Simulation summary

Within r2SCAN meta-GGA, Au6AgMn2 in C2/m, no. 12 is found to have a 3d-projected local density of states at the Fermi level per eV per manganese atom of 0.29, a 4d-projected local density of states at the Fermi level per eV per silver atom of 0.048 and a 5d-projected local density of states at the Fermi level per eV per gold atom of 0.067.

Nb2PtN in Cmcm was studied in r2SCAN meta-GGA, where its 4d-projected local density of states at the Fermi level per eV per niobium atom equals 0.62, its 5d-projected local density of states at the Fermi level per eV per platinum atom equals 0.30 and its 2p-projected local density of states at the Fermi level per eV per nitrogen atom equals 0.068.

Within r2SCAN meta-GGA, Sc5SeS4 in Immm, no. 71 is found to have a 3d-projected local density of states at the Fermi level per eV per scandium atom of 0.92, a 4p-projected local density of states at the Fermi level per eV per selenium atom of 0.070 and a 3p-projected local density of states at the Fermi level per eV per sulfur atom of 0.066.

Within r2SCAN meta-GGA, Zr6CoPd2 in P-62m is found to have a 4d-projected local density of states at the Fermi level per eV per zirconium atom of 0.90, a 3d-projected local density of states at the Fermi level per eV per cobalt atom of 0.44 and a 4d-projected local density of states at the Fermi level per eV per palladium atom of 0.19.

Within r2SCAN meta-GGA, Pt3LaSb in I4mm, no. 107 is found to have a 5d-projected local density of states at the Fermi level per eV per lanthanum atom of 0.39, a 4f-projected local density of states at the Fermi level per eV per lanthanum atom of 0.096, a 5d-projected local density of states at the Fermi level per eV per platinum atom of 0.38, a 5s-projected local density of states at the Fermi level per eV per antimony atom of 0.040 and a 5p-projected local density of states at the Fermi level per eV per antimony atom of 0.54.

Zn3Ag2La in P6/mmm, no. 191 was studied in r2SCAN meta-GGA, where its 5d-projected local density of states at the Fermi level per eV per lanthanum atom equals 1.16, its 4f-projected local density of states at the Fermi level per eV per lanthanum atom equals 0.13, its 4d-projected local density of states at the Fermi level per eV per silver atom equals 0.047 and its 3d-projected local density of states at the Fermi level per eV per zinc atom equals 0.007.

W3BiTl2O12 in R-3m, no. 166 was studied in r2SCAN meta-GGA, where its 6s-projected local density of states at the Fermi level per eV per thallium atom equals 0.010, its 6p-projected local density of states at the Fermi level per eV per thallium atom equals 0.027, its 6s-projected local density of states at the Fermi level per eV per bismuth atom equals 0.61, its 6p-projected local density of states at the Fermi level per eV per bismuth atom equals 0.003, its 5d-projected local density of states at the Fermi level per eV per tungsten atom equals 0.075 and its 2p-projected local density of states at the Fermi level per eV per oxygen atom equals 0.15.

Within r2SCAN+rVV10, sylvanite (AuAgTe4) is found to have a 4d-projected local density of states at the Fermi level per eV per silver atom of 0.013, a 5d-projected local density of states at the Fermi level per eV per gold atom of 0.016, a 5s-projected local density of states at the Fermi level per eV per tellurium atom of 0.002 and a 5p-projected local density of states at the Fermi level per eV per tellurium atom of 0.048.

BiPd2Ca in Fm-3m, no. 225 was studied in r2SCAN meta-GGA, where its 3d-projected local density of states at the Fermi level per eV per calcium atom equals 0.24, its 4d-projected local density of states at the Fermi level per eV per palladium atom equals 0.28, its 6s-projected local density of states at the Fermi level per eV per bismuth atom equals 0.042 and its 6p-projected local density of states at the Fermi level per eV per bismuth atom equals 0.61.

Within r2SCAN meta-GGA, Co2Pt in C2/m is found to have a 3d-projected local density of states at the Fermi level per eV per cobalt atom of 0.89 and a 5d-projected local density of states at the Fermi level per eV per platinum atom of 0.39.

MgAg4Au in C2/m was studied in r2SCAN meta-GGA, where its 4d-projected local density of states at the Fermi level per eV per silver atom equals 0.039 and its 5d-projected local density of states at the Fermi level per eV per gold atom equals 0.064.

Ag4Mg6Ca in P-6m2, no. 187 was studied in r2SCAN meta-GGA, where its 3d-projected local density of states at the Fermi level per eV per calcium atom equals 0.77 and its 4d-projected local density of states at the Fermi level per eV per silver atom equals 0.027.

Within r2SCAN meta-GGA, Zn4Mg3Sc in I4/mmm, no. 139 is found to have a 3d-projected local density of states at the Fermi level per eV per scandium atom of 1.02 and a 3d-projected local density of states at the Fermi level per eV per zinc atom of 0.006.

Within r2SCAN+rVV10, Pt2Ba4Cl in R-3m, no. 166 is found to have a 5d-projected local density of states at the Fermi level per eV per barium atom of 0.54, a 5d-projected local density of states at the Fermi level per eV per platinum atom of 0.032 and a 3p-projected local density of states at the Fermi level per eV per chlorine atom of 0.036.

CoZr2Hf in Cmcm, no. 63 was studied in r2SCAN meta-GGA, where its 5d-projected local density of states at the Fermi level per eV per hafnium atom equals 0.83, its 4d-projected local density of states at the Fermi level per eV per zirconium atom equals 0.68 and its 3d-projected local density of states at the Fermi level per eV per cobalt atom equals 0.39.

Ca2Ir4GaGe3 in P-4m2 was studied in r2SCAN meta-GGA, where its 3d-projected local density of states at the Fermi level per eV per calcium atom equals 0.26, its 5d-projected local density of states at the Fermi level per eV per iridium atom equals 0.38, its 4s-projected local density of states at the Fermi level per eV per gallium atom equals 0.067, its 4p-projected local density of states at the Fermi level per eV per gallium atom equals 0.33, its 4s-projected local density of states at the Fermi level per eV per germanium atom equals 0.060 and its 4p-projected local density of states at the Fermi level per eV per germanium atom equals 0.28.